DFT results

compound & symmetry & case & method & remark & conduction-band effective mass [m_e] \\
\hline
AlGaBP3 & Imm2, No. 44 & cell parameters taken from InAlBP3 & BLYP & doubtful & 0.35 \\